Calculated properties

Q: What does SevenNet-l3i5 (machine-learned potential) give for orthorhombic Al$_{3}$CuRu$_{2}$ (Cmmm)?
A: The unit cell volume (12 atoms) is 161.3 Å³.

Q: What does PBEsol give for Nb2RhAl3 (P63/mmc)?
A: The volume of the unit cell (12 atoms) is 182.4 Å³.

Task: estimate the SevenNet-l3i5 (machine-learned potential) result for orthorhombic ZrMgO$_{3}$ (Amm2).
Answer: volume of the conventional unit cell (Z = 2) 147.8 Å³ and volume per atom 14.78 Å³

Q: What does PBEsol give for tetragonal Al (I4/mmm) (remark: doubtful)?
A: The cell volume V is 73.04 Å³, the number of atoms in the cell is 4 and the volume per atom is 18.26 Å³.